Simulation summary

Li4CaN2 (space group I4_1/amd) / r²SCAN shifted to the HSE06 gap / refractive index at long wavelengths: 2.24 / electronic permittivity: 5.02 / refractive index at 589 nm: 2.49 / birefringence at long wavelengths: 0.034 / birefringence at 589 nm: 0.078 / onset of direct absorption at 1 per μm: 2.48 eV
LaBr2Cl (space group P2_1/m) / r²SCAN+rVV10 shifted to the HSE06 gap / refractive index at long wavelengths: 1.98 / electronic permittivity: 3.93 / refractive index at 589 nm: 2.03 / birefringence at long wavelengths: 0.057 / birefringence at 589 nm: 0.063 / Abbe number: 30
lanthanum calcium borate (space group C2) / r²SCAN shifted to the HSE06 gap / refractive index at long wavelengths: 1.65 / electronic permittivity: 2.72 / refractive index at 589 nm: 1.66 / birefringence at long wavelengths: 0.046 / birefringence at 589 nm: 0.048 / Abbe number: 86
InPSe2S2 (space group P1) / r²SCAN+rVV10 shifted to the HSE06 gap / refractive index at long wavelengths: 2.48 / electronic permittivity: 6.16 / refractive index at 589 nm: 2.65 / birefringence at long wavelengths: 0.116 / birefringence at 589 nm: 0.144 / Abbe number: 11
KZnP (space group P-6m2) / r²SCAN+rVV10 shifted to the HSE06 gap / refractive index at long wavelengths: 2.60 / electronic permittivity: 6.75 / refractive index at 589 nm: 2.97 / birefringence at long wavelengths: 0.667 / birefringence at 589 nm: 1.021 / onset of direct absorption at 1 per μm: 1.79 eV
Cs3La2PuSe6 (space group C2/m) / r²SCAN+rVV10 shifted to the HSE06 gap / refractive index at long wavelengths: 2.12 / electronic permittivity: 4.49 / refractive index at 589 nm: 2.20 / birefringence at long wavelengths: 0.095 / birefringence at 589 nm: 0.119 / onset of direct absorption at 1 per μm: 3.02 eV
Tl2PbRuF8 (space group P2/m) / r²SCAN shifted to the HSE06 gap / refractive index at long wavelengths: 1.80 / electronic permittivity: 3.25 / refractive index at 589 nm: 1.85 / birefringence at long wavelengths: 0.105 / birefringence at 589 nm: 0.132 / onset of direct absorption at 1 per μm: 3.56 eV
ytterbium dibromide (space group Pnnm) / r²SCAN shifted to the HSE06 gap with spin–orbit coupling / refractive index at long wavelengths: 1.89 / electronic permittivity: 3.55 / refractive index at 589 nm: 1.98 / birefringence at long wavelengths: 0.072 / birefringence at 589 nm: 0.115 / onset of direct absorption at 1 per μm: 2.65 eV
Tl3TiOF5 (space group P1) / r²SCAN shifted to the HSE06 gap / refractive index at long wavelengths: 1.89 / electronic permittivity: 3.58 / refractive index at 589 nm: 1.94 / birefringence at long wavelengths: 0.113 / birefringence at 589 nm: 0.128 / Abbe number: 26
LiBH2 (space group Cm) / r²SCAN shifted to the HSE06 gap / refractive index at long wavelengths: 1.88 / electronic permittivity: 3.54 / refractive index at 589 nm: 1.92 / birefringence at long wavelengths: 0.030 / birefringence at 589 nm: 0.035 / Abbe number: 31
Rb3PuF6 (space group P2_1/c) / r²SCAN shifted to the HSE06 gap / refractive index at long wavelengths: 1.44 / electronic permittivity: 2.08 / refractive index at 589 nm: 1.45 / birefringence at long wavelengths: 0.011 / birefringence at 589 nm: 0.012 / Abbe number: 73